Calculated properties

PBEsol gives RbLiHgSe2 in I-4m2 a harmonic mean of the directional hole effective masses of 0.242 m₀, a G_H of 12.91 GPa, a Hill-averaged Young's modulus of 33.01 GPa, an elastic tensor component C11 of 57.03 GPa and an elastic tensor component C12 of 9.22 GPa.
mTASK gives K2NaAs in F-43m a harmonic mean of the directional hole effective masses of 1.137 m₀.
r²SCAN+D3(BJ)-ATM gives SbScS2Te in Cm a harmonic mean of the directional hole effective masses of 0.404 m₀.
r2SCAN predicts that MnGe2O5 in P-1 (remark: not the ground state; doubtful) has a harmonic mean of the directional hole effective masses of 4.167 m₀.
PBEsol predicts that Ba3HfGeO7 in I4mm has a harmonic mean of the directional hole effective masses of 4.457 m₀.
LDA predicts that LuScCCl2 in P2/m has a harmonic mean of the directional hole effective masses of 0.762 m₀.
N12 predicts that Ba2SrCaSe3S in P1 has a harmonic mean of the directional hole effective masses of 0.521 m₀.
PBEsol predicts that RbCsSc2S4 in P-6m2 has a harmonic mean of the directional hole effective masses of 0.608 m₀, a G_H of 31.33 GPa, a Hill-averaged Young's modulus of 78.08 GPa, an elastic tensor component C11 of 90.27 GPa and an elastic tensor component C12 of 30.98 GPa.
AM05 predicts that ordered Mg0.8Cd0.2O in C2/m (remark: doubtful) has a harmonic mean of the directional hole effective masses of 1.944 m₀.
r2SCAN predicts that CsKSb2O4 in C2 (remark: doubtful) has a harmonic mean of the directional hole effective masses of 2.792 m₀.
vdW-DF-C09 predicts that YNbO4 in Cmcm (remark: doubtful) has a harmonic mean of the directional hole effective masses of 2.286 m₀.
TASK gives K2CdSnCl6 in R-3 a harmonic mean of the directional hole effective masses of 0.981 m₀.
r²SCAN+D3(BJ) gives Te2P2Se in R-3m a harmonic mean of the directional hole effective masses of 0.219 m₀.
r²SCAN+rVV10 predicts that C5H13N3O3 in P-1 (-2% isotropic strain within the (001) plane) (remark: doubtful) has a harmonic mean of the directional hole effective masses of 6.887 m₀.
optB86b-vdW predicts that ZnIn4P4S in R3m has a harmonic mean of the directional hole effective masses of 0.151 m₀.
r2SCAN predicts that Sc2Ge2S7 in C2/m has a harmonic mean of the directional hole effective masses of 0.623 m₀.
GFN1-xTB (tight binding) predicts that SnSi5C6 in P-4m2 has a harmonic mean of the directional hole effective masses of 0.804 m₀, a G_H of 122.6 GPa, a Hill-averaged Young's modulus of 304.8 GPa, an elastic tensor component C11 of 409.9 GPa and an elastic tensor component C12 of 57.61 GPa.
rMS-RPBEl predicts that C2H12Ga2N2 in P21/c (strained +0.75% in shear between [001] and [010]) (remark: doubtful) has a harmonic mean of the directional hole effective masses of 4.509 m₀.
PBEsol predicts that Sc2O2Se in Immm has a harmonic mean of the directional hole effective masses of 1.130 m₀.
PBEsol predicts that PbSi4O9 in C2 (remark: doubtful) has a harmonic mean of the directional hole effective masses of 2.509 m₀.
TASK gives AlB4N5 in I-4 (+3% strain applied along the [001] axis) a harmonic mean of the directional hole effective masses of 0.565 m₀.
r2SCAN predicts that RbNa2AgSO in Pmn21 (remark: doubtful) has a harmonic mean of the directional hole effective masses of 2.282 m₀.
PBEsol predicts that Zn4SeS2Te in Cm has a harmonic mean of the directional hole effective masses of 0.280 m₀, a G_H of 28.67 GPa, a Hill-averaged Young's modulus of 74.94 GPa, a highest Γ-point phonon frequency of the simulation cell of 301.1 cm⁻¹, a mixing enthalpy with respect to Cm Zn4S3Te and Cm Zn4Se3Te of 7.997 meV/atom and an isotropic Poisson ratio (VRH) of 0.307.
mTASK predicts that AgLiHgSiS4 in I-4 has a harmonic mean of the directional hole effective masses of 1.363 m₀.
r²SCAN+rVV10 gives hexagonal SrNiO3 in P63/mmc a harmonic mean of the directional hole effective masses of 3.579 m₀.
r²SCAN+rVV10 gives C24H16N2 in P21/c a harmonic mean of the directional hole effective masses of 3.169 m₀.
PBEsol gives Cs2InSb in P21/m (-1% strain applied along the [010] axis) (remark: doubtful: the gap is so narrow that the bands may be inverted) a harmonic mean of the directional hole effective masses of 0.853 m₀.
r2SCAN predicts that LuHf2NbO8 in I-4m2 has a harmonic mean of the directional hole effective masses of 3.827 m₀.
r2SCAN gives CsCrTe2 in R3m (+0.5% isotropic strain within the (0001) plane) a harmonic mean of the directional hole effective masses of 0.701 m₀, a maximum site-projected spin moment of 3.418 μB, an E_strain of 0.321 meV/atom and a mean in-plane stress σ_∥ (positive = tensile) of 0.340 GPa.
GAM predicts that a sheet of Sn2PtS6 in C2/m (2-layer stack) has a harmonic mean of the directional hole effective masses of 0.588 m₀.
r2SCAN gives Si5CGe4 in I-4 a harmonic mean of the directional hole effective masses of 0.266 m₀.
LDA predicts that GaSb4As5 in Cm has a harmonic mean of the directional hole effective masses of 0.335 m₀.